Q: What does MACE-MPA-0 (machine-learned potential) give for Pb2P2O7 (lead pyrophosphate) [P2_1/c, #14]?
A: The unit cell volume (Z = 2) is 374.6 Å³.

Q: What does DFT-LDA give for MnGe4Se2Te3 [I4mm]?
A: The unit cell volume is 464.3 Å³, the number of formula units Z is 2 and the volume per atom is 23.21 Å³.

Task: estimate the N12 result for Cu3Pd [I4/mmm, #139].
Answer: unit cell volume 99.81 Å³ and number of formula units Z 2

Q: What does r2SCAN meta-GGA give for Cd2O8Zr3 [C2/m, #12]?
A: The unit cell volume (Z = 2) is 370.6 Å³ and the volume per atom is 14.26 Å³.